| compound | space group | method | result |
|---|---|---|---|
| Li2VO3 | C2/c | r2SCAN+U | volume of the unit cell (48 atoms) 410.4 Å³; volume per atom 8.550 Å³ |
| monoclinic Al3InN2As2 | Cm | SCAN+rVV10 | unit-cell volume 274.8 Å³; number of formula units Z 2 |
| orthorhombic NbTiO4 | Cmmm | GGA-PBEsol | volume of the conventional unit cell 132.1 Å³; number of atoms in the cell 12 |
| tetragonal CuPt4 | I4/m | GGA-PBEsol | conventional cell volume (10 atoms) 143.8 Å³ |
| tetragonal PbHg4Li5 | P4/mmm | r²SCAN | volume of the unit cell 188.1 Å³; number of atoms in the cell 10 |
| RhTe6Cl3 | R-3c | r2SCAN+rVV10 | volume of the conventional unit cell (hexagonal axes, 60 atoms) 1741 Å³ |
| rhombohedral HfMn2CaO6 | R3 | r2SCAN+U | unit cell volume (hexagonal axes) 348.0 Å³; number of atoms in the cell 30 |
| orthorhombic PtZn2O4 | Cmmm | r²SCAN | conventional cell volume 159.2 Å³; number of atoms in the cell 14; volume per atom 11.37 Å³ |
| rhombohedral AlBiO3 | - | AM05 | unit cell volume (hexagonal axes) 331.2 Å³; number of formula units Z 6; volume per atom 11.04 Å³ |
| NaCl-type InTe | - | PBE+D3(BJ) | unit cell volume 234.3 Å³; number of atoms in the cell 8; volume per atom 29.29 Å³ |
| AlSb | - | PET-MAD-S 1.6 (machine-learned potential) | volume of the unit cell (Z = 4) 236.6 Å³ |
| TaNbN2 | Pmm2 | r²SCAN | volume of the conventional unit cell 43.28 Å³; number of formula units Z 1; volume per atom 10.82 Å³ |
| monoclinic CdZnHgMgTe4 | Cm | HSE06 | volume of the conventional unit cell 533.4 Å³; number of formula units Z 2; volume per atom 33.34 Å³ |
| triclinic Cu7Ge8Sb5S24 | P1 | optB86b-vdW | unit cell volume 1014 Å³; number of formula units Z 1 |
| monoclinic Sb2B2PAs3 | Cm | PET-OMat-S (machine-learned potential) | volume of the conventional unit cell (16 atoms) 333.5 Å³ |
| trigonal RhNaTe2 | P-3m1 | optB86b-vdW | unit-cell volume 100.1 Å³; number of formula units Z 1 |
| monoclinic ordered Bi2Se1.5Te1.5 | C2/m | PET-MAD-S 1.6+D3(BJ) (machine-learned potential) | volume of the unit cell 635.2 Å³; number of atoms in the cell 20 |
| Bi2ZnZrO6 | Pc | r2SCAN+rVV10 | unit cell volume 272.8 Å³; number of formula units Z 2 |
| trigonal AlInScN3 | P3m1 | GGA-PBEsol | unit-cell volume 64.08 Å³; number of formula units Z 1 |
| B2 NiAl | Pm-3m | GGA-PBEsol | unit cell volume 23.45 Å³; number of formula units Z 1; volume per atom 11.73 Å³ |
| ω-WB2 | - | OFR2 | unit-cell volume (12 atoms) 109.7 Å³ |
| rock salt HfC | Fm-3m | GGA-PBE | volume of the conventional unit cell (Z = 4) 100.4 Å³; volume per atom 12.54 Å³ |
| cubic ZnCs2GeCl6 | Fm-3m | optB86b-vdW+U | unit cell volume 1067 Å³; number of formula units Z 4; volume per atom 26.67 Å³ |
| triclinic As2O2S | P1 | r2SCAN+rVV10 | conventional cell volume 571.2 Å³; number of atoms in the cell 30 |
| orthorhombic AgCuLa2Sr2O8 | Amm2 | GGA-PBEsol | unit cell volume 381.8 Å³; number of atoms in the cell 28 |
| monoclinic TiYRbS4 | P2_1/m | r2SCAN+rVV10 | unit cell volume 372.0 Å³; number of formula units Z 2 |
| tetragonal CuZn11Ca2Ge4 | I4/mmm | GGA-PBEsol | volume of the unit cell 588.5 Å³; number of formula units Z 2 |
| WO3 | P6/mmm | GGA-PBEsol | conventional cell volume 42.37 Å³; number of formula units Z 1 |
| tetragonal Al3ZnLa | I-4m2 | r²SCAN | conventional cell volume 206.6 Å³; number of atoms in the cell 10; volume per atom 20.66 Å³ |
| monoclinic ordered Mg0.4Zn0.6Se0.8Te0.2 | Cm | SevenNet-l3i5+D3(BJ) (machine-learned potential) | unit cell volume (20 atoms) 502.1 Å³ |
| Hf3Zr2N4 | C2/m | GGA-PBEsol | unit cell volume 230.4 Å³; number of atoms in the cell 18 |
| tetragonal CeNaO2 | I4_1/amd | GGA-PBE | unit cell volume 253.8 Å³; number of atoms in the cell 16 |